Calculated properties

crystal & symmetry & case & theory & remark & result \\
\hline
wolframite InNbO4 & - & In_Nb & DFT-HSE06 & - & emission FWHM at room temperature for electron capture in charge state -1 0.67 eV \\
tetragonal CuFSeSr & P4/nmm, #129 & H_i & r²SCAN with HSE06 band edges & - & emission bandwidth at room temperature for hole capture by a center of charge -1 0.46 eV \\
SnGe3O8 & Immm & Ge on Sn's site & DD-RSH-CAM & - & emission FWHM at room temperature for electron capture in charge state +1 0.78 eV \\
rhombohedral Mg3O8V2 & R-3m, #166 & N_O, site multiplicity 18, Wyckoff letter h, frac. coords 0.15 0.85 0.58 & r²SCAN with HSE06 band edges & - & emission FWHM at room temperature for electron capture in charge state 0 0.65 eV \\
monoclinic Al2La4O9 & P21/c, #14 & La_i & r²SCAN with HSE06 band edges & - & emission bandwidth at room temperature for hole capture by a center of charge +2 0.57 eV \\
triclinic AlGa7O12 & P-1, #2 & Mg_Al & r²SCAN with HSE06 band edges & further charges may be stable & emission FWHM at room temperature for electron capture in charge state 0 0.66 eV \\
α-Al2O3 & - & P_Al & r²SCAN with HSE06 band edges & further charges may be stable & emission bandwidth at room temperature for hole capture by a center of charge 0 0.90 eV \\
tetragonal BeS4Zn3 & I-42m, #121 & Ni_Zn, at (0, 0, 0), Wyckoff 2a & r²SCAN with HSE06 band edges & - & emission bandwidth at room temperature for hole capture by a center of charge -1 0.32 eV \\
monoclinic PdSe2 & P21/c, #14 & I_Se & r²SCAN+rVV10 with HSE06 band edges & - & emission FWHM at room temperature for electron capture in charge state +1 0.25 eV \\